Calculated properties

PET-OMat-S (machine-learned potential) run on ZrTiZnGa (I-4m2) finished: unit cell volume = 137.8 Å³, number of atoms in the cell = 8, volume per atom = 17.22 Å³
r²SCAN+D3(BJ) run on triclinic BrINbTe2 (P-1) finished: unit cell volume = 310.0 Å³, number of formula units Z = 2
r²SCAN run on tetragonal O4TiW (I41md) finished: unit-cell volume (Z = 4) = 262.6 Å³
r²SCAN+D3(BJ) run on Hf2Sn2Se5S3 (Cm) finished: unit cell volume (24 atoms) = 597.8 Å³